Computed values

Q: What does DFT-LDA give for MgNi3 in P6_3/mmc?
A: The net spin moment is 0.26 μB/atom.

Q: What does GGA-PBEsol give for corundum-type V2O3 in R-3c?
A: The net spin moment is 0.44 μB/atom.

Q: What does r²SCAN+rVV10 give for YPS4 in I4_1/acd?
A: The net spin moment is 0.00 μB/atom.

Q: What does r²SCAN+U give for Co3Al2Si3O12 in Ia-3d?
A: The net spin moment is 0.00 μB/atom.

Task: estimate the r2SCAN meta-GGA result for K4Ba2Y2Se6IBr in Pm.
Answer: net spin moment 0.00 μB/atom

Task: estimate the r2SCAN meta-GGA result for Sc3Fe2Si3 in Cmcm.
Answer: net spin moment 0.00 μB/atom

Task: estimate the r²SCAN+U result for CaAgCrCl6 in P-31c.
Answer: net spin moment 0.33 μB/atom

Task: estimate the GGA-PBEsol result for Co4CuRuAl2 in Cmmm.
Answer: net spin moment 0.34 μB/atom

Task: estimate the r2SCAN meta-GGA result for CePtSn in Pnma.
Answer: net spin moment 0.00 μB/atom

Task: estimate the HISS result for VMnAl2 in P4/mmm (ε_biax = -3% in the (001) plane).
Answer: net spin moment 0.95 μB/atom

Task: estimate the GGA-PBEsol result for Cu2NiPbO4 in P2/m (remark: not the ground state).
Answer: net spin moment 0.24 μB/atom

Q: What does GGA-PBEsol give for AgCo3CuAl3 in P4mm?
A: The net spin moment is 0.43 μB/atom.

Task: estimate the r²SCAN+SOC result for NpCo2Si2 in I4/mmm (remark: not the ground state).
Answer: net spin moment 0.74 μB/atom

Q: What does r2SCAN meta-GGA give for YMoO3 in Pnma (-1.2% uniaxial strain along [001]) (remark: not the ground state)?
A: The net spin moment is 0.60 μB/atom.

Q: What does r²SCAN+rVV10 give for ZrV2S5 in P-1 (remark: the magnetic order is undecided)?
A: The net spin moment is 0.42 μB/atom.

Q: What does r2SCAN meta-GGA give for Ti2MoC2N in P-3m1?
A: The net spin moment is 0.00 μB/atom.

Task: estimate the r2SCAN meta-GGA result for IrZn4 in I4/m.
Answer: net spin moment 0.00 μB/atom

Task: estimate the r2SCAN meta-GGA result for InZrNCl in P-3m1.
Answer: net spin moment 0.00 μB/atom

Q: What does GGA-PBEsol give for NdIrSb in I4_1md?
A: The net spin moment is 1.04 μB/atom.

Q: What does GGA-PBEsol give for K2MgAlGe2 in P-4m2?
A: The net spin moment is 0.00 μB/atom.

Task: estimate the r²SCAN+U result for ordered Zr0.5Ti0.5F3 in Fm-3m.
Answer: net spin moment 0.00 μB/atom

Task: estimate the r2SCAN meta-GGA result for K2MgH2F2 in I4/mmm.
Answer: net spin moment 0.00 μB/atom

Task: estimate the PBE0 result for SmTmO3 in Pnma (remark: 4f moments left out).
Answer: net spin moment 0.00 μB/atom

Q: What does r2SCAN meta-GGA give for Sr2ZnCoO2S2 in P3m1?
A: The net spin moment is 0.00 μB/atom.

Task: estimate the r2SCAN meta-GGA result for La2Fe17C2 in C2/m.
Answer: net spin moment 1.97 μB/atom

Task: estimate the r²SCAN+rVV10 result for Ag2CdGeTe4 in I-42m.
Answer: net spin moment 0.00 μB/atom

Task: estimate the r2SCAN meta-GGA result for Zr6InGa3 in Cmcm.
Answer: net spin moment 0.00 μB/atom

Task: estimate the r2SCAN meta-GGA result for D019 Co3Pt.
Answer: net spin moment 1.51 μB/atom

Task: estimate the DFT-LDA result for VGaFe2 in P4/mmm (on the lattice of VGaRu2).
Answer: net spin moment 0.00 μB/atom

Q: What does r2SCAN meta-GGA give for YFe4Al in F-43m?
A: The net spin moment is 1.56 μB/atom.

Task: estimate the r2SCAN meta-GGA result for CrFe7 in I4/mmm.
Answer: net spin moment 1.85 μB/atom

Task: estimate the r2SCAN meta-GGA result for EuV2Al20 in Fd-3m.
Answer: net spin moment 0.29 μB/atom